{"formula": "Hf2ZrO6", "sg": "P21/c, no. 14", "xc": "r²SCAN", "conventional cell volume [Å³]": 418.3, "number of formula units Z": 4}
{"formula": "Sc2Ti2O7", "sg": "C2/m, no. 12", "xc": "r²SCAN", "conventional cell volume [Å³]": 539.4, "number of atoms in the cell": 44}
{"formula": "Fe6PbSi", "sg": "P4/mmm", "xc": "SOGGA11", "conventional cell volume [Å³]": 106.3, "number of formula units Z": 1}
{"formula": "Ag2HgSnSe4", "sg": "I-4, no. 82", "xc": "r²SCAN+rVV10", "conventional cell volume (Z = 2) [Å³]": 443.4}
{"formula": "Sr2SnTiO6", "sg": "Pmm2", "xc": "SevenNet-l3i5 (machine-learned potential)", "conventional cell volume [Å³]": 131.6, "number of formula units Z": 1}
{"formula": "RuC", "sg": "Immm, no. 71", "xc": "HSE", "conventional cell volume (8 atoms) [Å³]": 83.40}
{"formula": "CaAgGe", "sg": "P-62m, no. 189", "xc": "r²SCAN", "conventional cell volume (9 atoms) [Å³]": 193.1, "volume per atom [Å³]": 21.45}
{"formula": "InBiSe2", "sg": "R3m", "xc": "AM05+U", "conventional cell volume (hexagonal axes) [Å³]": 345.0, "number of formula units Z": 3}